compound & symmetry & system & method & result \\
\hline
triclinic C₂₂H₄₀N₄ & No. 2 & - & r2SCAN+rVV10 & theoretical electronic band gap 2.00 eV \\
Cu2MgSiTe4 & I-42m & - & HSE06 & theoretical Eg^dir 1.65 eV; theoretical SOC-corrected band gap 1.34 eV; theoretical minimum vertical band gap in the presence of SOC 1.42 eV \\
BaPdSnSe4 & I4/mcm & (100) surface & r²SCAN & surface formation energy 0.23 J m-2 \\
orthorhombic TmVO₃ & - & - & r2SCAN+U & average frequency weighted by the Tm partial VDOS 129 cm⁻¹; average frequency weighted by the V partial VDOS 316 cm⁻¹; average frequency weighted by the O partial VDOS 436 cm⁻¹ \\